{"formula": "MoRu5Ga4", "sg": "P4/mmm", "xc": "r2SCAN meta-GGA", "energy above the ground-state hull [meV/atom]": 63, "cohesive energy E_c [eV/atom]": 5.13, "electronic density of states at the Fermi level N(E_F) [per eV per atom]": 0.78, "band value of the electronic specific heat coefficient [mJ/(mol K²)]": 18.4, "crystal density [g/cm^3]": 10.65}
{"formula": "Sc2CBi", "sg": "R-3m", "xc": "r2SCAN meta-GGA", "energy above the ground-state hull [meV/atom]": 10, "cohesive energy E_c [eV/atom]": 5.26, "electronic density of states at the Fermi level N(E_F) [per eV per atom]": 0.28, "band value of the electronic specific heat coefficient [mJ/(mol K²)]": 2.64, "crystal density [g/cm^3]": 6.84, "SOC-corrected formation energy [eV/atom]": -0.755}
{"formula": "Ca2NiPt3Ga4", "sg": "P-4m2", "xc": "r2SCAN meta-GGA", "energy above the ground-state hull [meV/atom]": 17, "cohesive energy E_c [eV/atom]": 4.56, "electronic density of states at the Fermi level N(E_F) [per eV per atom]": 0.45, "band value of the electronic specific heat coefficient [mJ/(mol K²)]": 10.6, "crystal density [g/cm^3]": 9.14, "SOC-corrected formation energy [eV/atom]": -0.821}
{"formula": "Rh2ZnAl", "sg": "Pmma", "xc": "r2SCAN meta-GGA", "energy above the ground-state hull [meV/atom]": 6, "cohesive energy E_c [eV/atom]": 4.85, "electronic density of states at the Fermi level N(E_F) [per eV per atom]": 0.28, "band value of the electronic specific heat coefficient [mJ/(mol K²)]": 2.64, "crystal density [g/cm^3]": 9.37}